DFT results

francium platinum phosphide FrPtP (#14) by r2SCAN+rVV10 → resistivity–mean free path product along the worst axis 469 ×10⁻¹⁶ Ω m²
Ta-Au compound Ta2Au (#136) by DFT (r2SCAN) → resistivity–mean free path product along the worst axis 32.1 ×10⁻¹⁶ Ω m²
titanium platinum silicide TiPt5Si (#123) by DFT (r2SCAN) → resistivity–mean free path product along the worst axis 38.8 ×10⁻¹⁶ Ω m²
Ti-Ni-Pt compound Ti4Ni3Pt2 (#12) by DFT (r2SCAN) → resistivity–mean free path product along the worst axis 28.3 ×10⁻¹⁶ Ω m²
Ca6Pd2Ag (Immm) by DFT (r2SCAN) → resistivity–mean free path product along the worst axis 25.7 ×10⁻¹⁶ Ω m²
Ca-Au-Bi compound Ca8Au2Bi (#12) by DFT (r2SCAN) → resistivity–mean free path product along the worst axis 43.6 ×10⁻¹⁶ Ω m²
Ni-Ga compound NiGa3 (#63) by DFT (r2SCAN) → resistivity–mean free path product along the worst axis 15.1 ×10⁻¹⁶ Ω m²
calcium ruthenium rhodium phosphide CaRuRhP2 (#119) by DFT (r2SCAN) → resistivity–mean free path product along the worst axis 19.3 ×10⁻¹⁶ Ω m²
palladium gallium telluride Pd6GaTe (#123) by DFT (r2SCAN) → resistivity–mean free path product along the worst axis 32.2 ×10⁻¹⁶ Ω m²
nickel beryllium silicide Ni3Be2Si2 (#160) by DFT (r2SCAN) → resistivity–mean free path product along the worst axis 15.2 ×10⁻¹⁶ Ω m²
Ti4GaSnC2 (P-6m2) by DFT (r2SCAN) → resistivity–mean free path product along the worst axis 33.7 ×10⁻¹⁶ Ω m²
magnesium rhodium silicide Mg3Rh2Si3 (#62) by DFT (r2SCAN) → resistivity–mean free path product along the worst axis 26.6 ×10⁻¹⁶ Ω m²